Formula & Symmetry & Case & Method & Result \\
\hline
MgFe$_2$O$_9$P$_2$ & Pnma & - & r²SCAN+U & net magnetization 0.00 Bohr magnetons per atom \\
CoGeS & P2$_1$ & - & r2SCAN & average Bader charge of Co 0.23 e; average Bader charge of Ge 0.41 e; average Bader charge of S -0.64 e \\
MgCu$_2$SiSe$_4$ & I$\bar{4}$2m & - & r²SCAN with spin–orbit coupling & undoped thermopower S at 900 K with relaxation time inversely proportional to the DOS -657 uV/K \\
PtV$_5$ & C2/m & at the lattice parameters of Ta$_5$Pt & r2SCAN & lowest zone-center optical phonon frequency (negative if imaginary) 61.47 cm^-1 \\